Calculations on Zn (Fm-3m) with PET-OMat-S (machine-learned potential) yield a volume of the unit cell of 60.74 Å³ and a number of atoms in the cell of 4.